{"formula": "Bi₃Se₄Br", "sg": "C2/m, No. 12", "xc": "SevenNet-l3i5 (machine-learned potential)", "cell volume V (Z = 4) [Å³]": 983.3}